Calculated properties

| compound | symmetry | case | method | remark | result |
|---|---|---|---|---|---|
| SrCo₂NbN₃ | P2₁/c | - | r2SCAN | - | calculated E_gap 0.00 eV |
| YB | Pnma | - | r2SCAN | - | Bader volume averaged over Y sites 20.1 Å³; Bader volume averaged over B sites 16.6 Å³ |
| osmium sesquisilicide | Pbcn | substitutional indium on the silicon site, Wyckoff 8d, x = 0.13, y = 0.4, z = 0.4, optimal growth conditions for forming this defect | r2SCAN with HSE06 band edges | - | formation energy with the Fermi level at midgap 1.19 eV |
| amorphous SiO₂/largely crystalline HfO₂ carrying 10.9×10¹⁴ cations/cm² of Ga oxide as a layer | - | - | r2SCAN | a learned potential made the glass; this method failed its lab check | ΔV_T 0.132 V; increase in stack thickness 3.074 Å; ΔE per cation vs. crystalline oxide 0.327 eV |
| CaZrSiGeO₇ | P1 | - | PBEsol | - | bulk modulus K 136 GPa |
| TeO₃(10-11)/Si(111) heterointerface | - | - | r2SCAN+rVV10 with HSE06 band edges | - | E_v(TeO₃) - E_v(Si) -2.53 eV; E_c(TeO₃) - E_c(Si) -0.500 eV |
| Li₇TaO₆ | R3 | substitutional nickel on the lithium site, Wyckoff site 9b, x = 0.02, y = 0.73, z = 0.56, growth conditions minimizing the defect formation energy | r2SCAN with HSE06 band edges | - | formation energy with the Fermi level at midgap 1.53 eV |
| MgZr₃ | P6₃/mmc | - | r2SCAN | doubtful | e-ph resistivity at 300 K (I ∥ ab) 136.5 micro-ohm cm; phonon contribution to the c-axis resistivity at 300 K 114.6 micro-ohm cm; EPC constant λ 0.994; electron mean free path at 300 K 1.286 nm |
| Ca2PtO4 | Cmmm | electrons | HSE06+SOC | - | 300 K Seebeck coefficient when doped to 1e+18 carriers per cubic centimeter -656 μV K⁻¹; 300 K Seebeck coefficient when doped to 1e+19 carriers per cubic centimeter -458 μV K⁻¹; 300 K Seebeck coefficient when doped to 1e+20 carriers per cubic centimeter -265 μV K⁻¹; 300 K Seebeck coefficient when doped to 1e+21 carriers per cubic centimeter -105 μV K⁻¹ |
| Rb₂Pb₂PaS₆ | C2/m | - | r2SCAN+rVV10 | - | real relative permittivity (n² − k²) at 633 nm 5.8; ε″(633 nm) 0.27 |
| Rb2PbSn2Se4 | C2/m | - | r2SCAN | - | atomic volume 32.9 A^3/atom |
| CsLiTlBi | R3m | - | BEEF-vdW | - | electron band mass 0.27 m₀ |
| Li2CuHgF6 | P21/c | - | HSE06 | - | calculated E_gap 4.09 eV |
| CaV₂(PO₄)₂F₂ | C2 | - | r2SCAN+U | without scattering by spins | a-axis lattice thermal conductivity κ_lat at 300 K (r2SCAN+U, phonon BTE) 1.55 W/(m·K); lattice thermal conductivity along the b axis at 300 K (BTE, r2SCAN+U) 1.58 W/(m·K); phonon thermal conductivity in the c direction at 300 K from the BTE with r2SCAN+U force constants 1.52 W/(m·K); r2SCAN+U Boltzmann-transport lattice thermal conductivity κ_l along the highest-κ direction at 300 K 1.73 W/(m·K); average κ_L at 300 K without isotope scattering (r2SCAN+U, phonon BTE) 1.59 W/(m·K) |
| Li₄Al₃Ge₃O₁₂I sodalite | - | - | HSE06 | - | calculated direct gap E_g^dir 4.65 eV; calculated E_g^SOC 4.36 eV; calculated minimum vertical band gap in the presence of SOC 4.36 eV |
| Ti₃TaAl₂C₂ | P3m1 | - | SOGGA | - | density of states N(E) averaged over approximately E_F ± 0.4 eV 0.380 states/eV per atom |
| film of VTc(111) on Ca₂PI(0001) | - | - | r2SCAN+rVV10 | - | shortest interatomic distance across the interface 2.81 Å; dipole potential step across the interface -0.14 eV |
| beta-LiUO2(AsO4) | P-1 | - | r2SCAN | - | elastic stiffness constant C44 24.5 GPa; elastic stiffness constant C55 42.7 GPa; elastic stiffness constant C66 21.1 GPa; elastic stiffness constant C14 -0.3 GPa; elastic stiffness constant C15 -0.1 GPa; elastic stiffness constant C16 -10.8 GPa |
| L10 iron palladium | - | (201) face | r2SCAN | - | work function Φ 4.36 eV |
| C₁₀H₁₆N₆S | P-1 | - | r2SCAN+rVV10 | - | hole effective mass at 4° from the b axis 12 m₀; hole effective mass at 8° from the normal to the ab plane 28 m₀; m_h at 8° to [100] 35 m₀ |
| LaNi2Ga2 | Fddd | - | r2SCAN | - | width of the energy range where the principal components of Re ε differ in sign 0.00 eV; average interband ε₂ between 800 and 2500 nm 37 |
| AcInTeO6 | P-31c | - | r2SCAN shifted to the HSE06 gap | - | photon energy hν at the 1 per micron onset of direct absorption 5.34 eV; calculated optical absorption onset relative to E_g 0.86 eV; photon energy hν at the 10 per micron onset of direct absorption 5.70 eV; α at 589 nm (direct transitions only) 0.00 per μm; theoretical maximum power conversion efficiency of a 0.5 μm thick solar cell from direct absorption 0.0 % |
| K₂PaU₂Se₆ | C2/m | - | r2SCAN+rVV10 | - | magnetization 0.23 T |
| HfScAu₈Zn₂ | P-1 | - | optPBE-vdW | - | E_f -0.44 eV/atom |